Simulation summary

Calculations on Ba2CdAl7 (#115) with DFT (r2SCAN) yield a plasma frequency of 3.50 eV, a square root of the mean-square Fermi velocity of 6.87 ×10⁵ m/s, a ρ0λ product of 30.3 ×10⁻¹⁶ Ω m², a plasma frequency along the direction where it is lowest of 1.59 eV, a largest principal plasma frequency of 4.14 eV and a ρλ along the most favorable axis of 22.4 ×10⁻¹⁶ Ω m².
Calculations on Cu2Au3 (I4/mmm) with DFT (r2SCAN) yield a plasma frequency of 8.30 eV, a square root of the mean-square Fermi velocity of 12.0 ×10⁵ m/s, a ρ0λ product of 8.73 ×10⁻¹⁶ Ω m², a plasma frequency along the direction where it is lowest of 7.80 eV, a largest principal plasma frequency of 8.53 eV and a ρλ along the most favorable axis of 8.12 ×10⁻¹⁶ Ω m².
With DFT (r2SCAN), we obtain for PdIr2F9 (#150) a plasma frequency of 0.51 eV, a square root of the mean-square Fermi velocity of 0.66 ×10⁵ m/s, a ρ0λ product of 130 ×10⁻¹⁶ Ω m², a plasma frequency along the direction where it is lowest of 0.46 eV, a largest principal plasma frequency of 0.54 eV and a ρλ along the most favorable axis of 120 ×10⁻¹⁶ Ω m².
With DFT (r2SCAN), we obtain for MgSi (#63) a plasma frequency of 5.82 eV, a square root of the mean-square Fermi velocity of 8.79 ×10⁵ m/s, a ρ0λ product of 13.2 ×10⁻¹⁶ Ω m², a plasma frequency along the direction where it is lowest of 5.10 eV, a largest principal plasma frequency of 6.46 eV and a ρλ along the most favorable axis of 10.6 ×10⁻¹⁶ Ω m².
Calculations on Ba4Rh2AgZn (#187) with r2SCAN+rVV10 yield a plasma frequency of 2.35 eV, a square root of the mean-square Fermi velocity of 3.39 ×10⁵ m/s, a ρ0λ product of 33.2 ×10⁻¹⁶ Ω m², a plasma frequency along the direction where it is lowest of 2.27 eV, a largest principal plasma frequency of 2.50 eV and a ρλ along the most favorable axis of 32.1 ×10⁻¹⁶ Ω m².
With DFT (r2SCAN), we obtain for Mg15Ag (#187) a plasma frequency of 5.81 eV, a square root of the mean-square Fermi velocity of 9.01 ×10⁵ m/s, a ρ0λ product of 14.2 ×10⁻¹⁶ Ω m², a plasma frequency along the direction where it is lowest of 5.77 eV, a largest principal plasma frequency of 5.88 eV and a ρλ along the most favorable axis of 13.7 ×10⁻¹⁶ Ω m².
With DFT (r2SCAN), we obtain for Ag3Ga4 (P-1) a plasma frequency of 6.65 eV, a square root of the mean-square Fermi velocity of 10.5 ×10⁵ m/s, a ρ0λ product of 12.2 ×10⁻¹⁶ Ω m², a plasma frequency along the direction where it is lowest of 5.88 eV, a largest principal plasma frequency of 7.06 eV and a ρλ along the most favorable axis of 10.5 ×10⁻¹⁶ Ω m².
With DFT (r2SCAN), we obtain for Er3Pt4 (#148) a plasma frequency of 3.03 eV, a square root of the mean-square Fermi velocity of 4.60 ×10⁵ m/s, a ρ0λ product of 26.6 ×10⁻¹⁶ Ω m², a plasma frequency along the direction where it is lowest of 2.93 eV, a largest principal plasma frequency of 3.22 eV and a ρλ along the most favorable axis of 23.5 ×10⁻¹⁶ Ω m².
With DFT (r2SCAN), we obtain for Sr2Rh3Ge (#166) a plasma frequency of 4.04 eV, a square root of the mean-square Fermi velocity of 4.86 ×10⁵ m/s, a ρ0λ product of 16.5 ×10⁻¹⁶ Ω m², a plasma frequency along the direction where it is lowest of 3.77 eV, a largest principal plasma frequency of 4.53 eV and a ρλ along the most favorable axis of 13.3 ×10⁻¹⁶ Ω m².
With DFT (r2SCAN), we obtain for V4W5Mo (#123) a plasma frequency of 6.86 eV, a square root of the mean-square Fermi velocity of 6.83 ×10⁵ m/s, a ρ0λ product of 7.98 ×10⁻¹⁶ Ω m², a plasma frequency along the direction where it is lowest of 6.27 eV, a largest principal plasma frequency of 7.13 eV and a ρλ along the most favorable axis of 7.26 ×10⁻¹⁶ Ω m².
With r2SCAN+rVV10, we obtain for KRh2Se4 (#10) a plasma frequency of 1.47 eV, a square root of the mean-square Fermi velocity of 1.62 ×10⁵ m/s, a ρ0λ product of 39.8 ×10⁻¹⁶ Ω m², a plasma frequency along the direction where it is lowest of 0.83 eV, a largest principal plasma frequency of 1.84 eV and a ρλ along the most favorable axis of 27.0 ×10⁻¹⁶ Ω m².
Calculations on Sc3CoIn3Ge2 (#189) with DFT (r2SCAN) yield a plasma frequency of 2.65 eV, a square root of the mean-square Fermi velocity of 4.16 ×10⁵ m/s, a ρ0λ product of 30.6 ×10⁻¹⁶ Ω m², a plasma frequency along the direction where it is lowest of 2.56 eV, a largest principal plasma frequency of 2.69 eV and a ρλ along the most favorable axis of 30.5 ×10⁻¹⁶ Ω m².
With DFT (r2SCAN), we obtain for Ti5In (Cmmm) a plasma frequency of 1.73 eV, a square root of the mean-square Fermi velocity of 1.56 ×10⁵ m/s, a ρ0λ product of 28.5 ×10⁻¹⁶ Ω m², a plasma frequency along the direction where it is lowest of 1.51 eV, a largest principal plasma frequency of 2.04 eV and a ρλ along the most favorable axis of 19.7 ×10⁻¹⁶ Ω m².
With DFT (r2SCAN), we obtain for PdAg4 (#12) a plasma frequency of 7.66 eV, a square root of the mean-square Fermi velocity of 12.1 ×10⁵ m/s, a ρ0λ product of 10.3 ×10⁻¹⁶ Ω m², a plasma frequency along the direction where it is lowest of 7.55 eV, a largest principal plasma frequency of 7.82 eV and a ρλ along the most favorable axis of 9.85 ×10⁻¹⁶ Ω m².
Calculations on VFe2Ni9 (#123) with DFT (r2SCAN) yield a plasma frequency of 2.32 eV, a square root of the mean-square Fermi velocity of 2.13 ×10⁵ m/s, a ρ0λ product of 23.9 ×10⁻¹⁶ Ω m², a plasma frequency along the direction where it is lowest of 1.03 eV, a largest principal plasma frequency of 2.75 eV and a ρλ along the most favorable axis of 16.7 ×10⁻¹⁶ Ω m².
Calculations on VCrP2 (#164) with DFT (r2SCAN) yield a plasma frequency of 1.72 eV, a square root of the mean-square Fermi velocity of 3.27 ×10⁵ m/s, a ρ0λ product of 56.3 ×10⁻¹⁶ Ω m², a plasma frequency along the direction where it is lowest of 1.61 eV, a largest principal plasma frequency of 1.93 eV and a ρλ along the most favorable axis of 46.6 ×10⁻¹⁶ Ω m².
With DFT (r2SCAN), we obtain for Hf6MnGe2 (#189) a plasma frequency of 2.58 eV, a square root of the mean-square Fermi velocity of 3.11 ×10⁵ m/s, a ρ0λ product of 23.8 ×10⁻¹⁶ Ω m², a plasma frequency along the direction where it is lowest of 1.62 eV, a largest principal plasma frequency of 3.83 eV and a ρλ along the most favorable axis of 10.9 ×10⁻¹⁶ Ω m².
Calculations on Y5BiS4 (C2/m) with DFT (r2SCAN) yield a plasma frequency of 3.75 eV, a square root of the mean-square Fermi velocity of 5.21 ×10⁵ m/s, a ρ0λ product of 19.4 ×10⁻¹⁶ Ω m², a plasma frequency along the direction where it is lowest of 2.92 eV, a largest principal plasma frequency of 4.37 eV and a ρλ along the most favorable axis of 14.9 ×10⁻¹⁶ Ω m².
Calculations on Au3In3Sb (R-3) with DFT (r2SCAN) yield a plasma frequency of 5.10 eV, a square root of the mean-square Fermi velocity of 7.83 ×10⁵ m/s, a ρ0λ product of 16.0 ×10⁻¹⁶ Ω m², a plasma frequency along the direction where it is lowest of 4.60 eV, a largest principal plasma frequency of 5.34 eV and a ρλ along the most favorable axis of 14.8 ×10⁻¹⁶ Ω m².
Calculations on CaFeAl9 (#194) with DFT (r2SCAN) yield a plasma frequency of 4.02 eV, a square root of the mean-square Fermi velocity of 6.09 ×10⁵ m/s, a ρ0λ product of 19.9 ×10⁻¹⁶ Ω m², a plasma frequency along the direction where it is lowest of 3.91 eV, a largest principal plasma frequency of 4.23 eV and a ρλ along the most favorable axis of 18.1 ×10⁻¹⁶ Ω m².
With DFT (r2SCAN), we obtain for TiMoC2 (#160) a plasma frequency of 1.29 eV, a square root of the mean-square Fermi velocity of 3.72 ×10⁵ m/s, a ρ0λ product of 139 ×10⁻¹⁶ Ω m², a plasma frequency along the direction where it is lowest of 0.72 eV, a largest principal plasma frequency of 1.49 eV and a ρλ along the most favorable axis of 115 ×10⁻¹⁶ Ω m².
With DFT (r2SCAN), we obtain for Ti4TaAl5 (#123) a plasma frequency of 4.64 eV, a square root of the mean-square Fermi velocity of 4.41 ×10⁵ m/s, a ρ0λ product of 10.7 ×10⁻¹⁶ Ω m², a plasma frequency along the direction where it is lowest of 3.99 eV, a largest principal plasma frequency of 4.93 eV and a ρλ along the most favorable axis of 9.19 ×10⁻¹⁶ Ω m².
Calculations on Au2Zn3 (#43) with DFT (r2SCAN) yield a plasma frequency of 6.17 eV, a square root of the mean-square Fermi velocity of 9.98 ×10⁵ m/s, a ρ0λ product of 14.0 ×10⁻¹⁶ Ω m², a plasma frequency along the direction where it is lowest of 5.89 eV, a largest principal plasma frequency of 6.58 eV and a ρλ along the most favorable axis of 12.4 ×10⁻¹⁶ Ω m².
Calculations on Hf2SiAs3 (#115) with DFT (r2SCAN) yield a plasma frequency of 3.87 eV, a square root of the mean-square Fermi velocity of 6.18 ×10⁵ m/s, a ρ0λ product of 22.5 ×10⁻¹⁶ Ω m², a plasma frequency along the direction where it is lowest of 1.95 eV, a largest principal plasma frequency of 4.54 eV and a ρλ along the most favorable axis of 16.9 ×10⁻¹⁶ Ω m².